Task: estimate the G0W0@r2SCAN result for Na2O10Te2U (C2/m).
Answer: theoretical electronic energy gap E_g in the G0W0 approximation 4.57 eV

Q: What does r2SCAN with HSE06's shift give for amorphous As10Ge8Se82 (remark: a learned potential made the glass; this method failed a lab check: Tauc gap, between like materials)?
A: The theoretical Tauc gap is 1.631 eV.

Task: estimate the r2SCAN result for Mg2Si10Sr11 (C2/m).
Answer: elastic stiffness C46 3.2 GPa

Task: estimate the r2SCAN+U result for europium iron arsenide (EuFe2As2) (I4/mmm).
Answer: paramagnetic Curie temperature θ_p -169 K

Task: estimate the r2SCAN+rVV10 result for Tl2Ag2USe4 (C2/m).
Answer: total magnetic moment per atom 0.22 μB/atom

Q: What does r2SCAN+rVV10 give for SrLaRh (P3m1)?
A: The Fermi-level density of states is 0.37 per eV per atom.

Task: estimate the r2SCAN result for NiPtPuU (F-43m).
Answer: absorption cross section per unit volume of a small sphere in water from 400 to 700 nm 9.7 μm²/μm³ and absorption cross section per unit volume of a small sphere in water from 700 to 1350 nm 3.0 μm²/μm³

Q: What does HSE06 + spin-orbit coupling give for electron transport in tungsten difluoride dioxide (WO2F2) (Cmcm)?
A: The thermoelectric power (TEP) at 300 K with doping of 1e+18 per cubic centimetre is -581 μV K⁻¹, the thermoelectric power (TEP) at 300 K with doping of 1e+19 per cubic centimetre is -383 μV K⁻¹, the thermoelectric power (TEP) at 300 K with doping of 1e+20 per cubic centimetre is -186 μV K⁻¹ and the thermoelectric power (TEP) at 300 K with doping of 1e+21 per cubic centimetre is -35 μV K⁻¹.

Task: estimate the r2SCAN+rVV10 result for CsRb3S8W2 (P-3m1).
Answer: ΔH_f -1.08 eV atom⁻¹

Task: estimate the r2SCAN+rVV10 result for P63/mmc MnSb(10-11) on P63/mmc SrIn2P2(0001), fit 2 (remark: this method failed a lab check: work of separation).
Answer: work of separation (WoS) 1.94 J/m^2

Q: What does r2SCAN give for BaInIrMg2 (P4/mmm)?
A: The Fermi-level density of states is 0.46 per eV per atom.

Q: What does HISS give for AlSeZr (P4/nmm)?
A: The minimum optical phonon frequency ω_min at the Γ point (imaginary modes negative) is 107.2 cm-1.